Within PBE, InGaAsP (Pm) is found to have a cell volume V (8 atoms) of 199.9 Å³.